Simulation summary

Calculations on electrons in As2Te2Se in R-3m with HSE06 + SOC yield a maximum power factor per unit relaxation time (PF/τ) for Seebeck magnitudes ≥ 100 μV/K at 300 K of 5.6 ×10¹⁰ W/(m K² s).

Calculations on Cu4 Ga1 Mg3 in I4/mmm, tetragonal with HSE yield a formation energy per atom of -0.14 eV/atom.

With r2SCAN+rVV10, we obtain for Al4 Se7 Sr1 in Pmn2_1, orthorhombic an effective hole mass parallel to b of 1.5 mₑ, a mh* along c of 3.2 mₑ and an effective mass of holes in the a direction of 8.3 mₑ.

Calculations on the (110) surface of Al1 Ca3 Mg2 in P4/mmm, tetragonal (5.4 Å thick film) with HSE yield a calculated bandgap of 0.00 eV.

With r²SCAN, we obtain for O8 Sr2 Te3 in C2/c, monoclinic an electron polaron coupling constant α of 5.60 and an average ħω_LO of 41 meV.

With r²SCAN, we obtain for La1 Y14 Zr1 in P4/mmm, tetragonal a formation energy per atom of 0.08 eV/atom.

Calculations on Ag1 Cl3 Mg1 in P-31m, trigonal (biaxially strained by -1.2% in the (11-20) plane) with DFT-LDA yield a strain energy of 1.056 meV/atom and a mean in-plane normal stress in the tension-positive convention of -0.683 GPa.

With HSE, we obtain for Ho1 Na2 Pr1 S4 in P2/m, monoclinic (remark: 4f levels left out) a calculated bandgap of 3.08 eV.